DFT results

AgY3GeS7 (space group P63, #173), at 300 kelvin
functional: DFT (r2SCAN)
median mean free path (MFP) of heat-conducting phonons: 16 nm
median group velocity v_g of the heat carriers: 2.2 km/s
τ_median of heat-conducting phonons: 7.4 ps

BaSO3 (space group P21/m)
functional: DFT (PBEsol)
theoretical smallest valence-to-conduction band gap at the same k-point: 4.274 eV

ZrSr2O4 (space group Pbam, #55)
functional: DFT (r2SCAN)
average Sr vibrational frequency ω_av: 155 1/cm
average Zr vibrational frequency ω_av: 210 1/cm
average O vibrational frequency ω_av: 384 1/cm

SC16 GaAs (space group Pa-3)
functional: GFN1-xTB (tight binding)
shear modulus (VRH average): 33.51 GPa
Young's modulus E in the Hill approximation: 83.47 GPa
elastic tensor component C11: 100.8 GPa
elastic tensor component C12: 31.50 GPa
elastic tensor component C44: 32.77 GPa
ν_H: 0.245
experimental value: GaAs (F-43m): Young's modulus = 117 GPa, Poisson's ratio = 0.24; GaAs (phase not stated): shear modulus = 46.6 GPa (isotropic average)

SnTi2O6 (space group P-31m, #162)
functional: HSE06 with spin-orbit coupling where it matters, over all directions
average electron effective mass: 0.83 mₑ

Hg2SiS4 (space group I-42m, #121)
functional: r²SCAN+rVV10
energy above the convex hull: 12 meV atom⁻¹
cohesion energy: 3.11 eV/atom
crystallographic density D_x: 5.47 g/cm³
energy of formation including the spin-orbit interaction: -0.456 eV/atom

CI3F3Si (space group C2/m, #12), pressure: 4.5 GPa
functional: r²SCAN+D3(BJ)+SOC
V/N: 22.3 Å³/atom

Ga2Ca3N4 (space group C2/c, #15), n-type carriers
functional: r²SCAN+SOC
600 K Seebeck coefficient when doped to 1e+18 carriers per cubic centimeter: -424 μV K⁻¹
600 K Seebeck coefficient when doped to 1e+19 carriers per cubic centimeter: -233 μV K⁻¹
600 K Seebeck coefficient when doped to 1e+20 carriers per cubic centimeter: -93 μV K⁻¹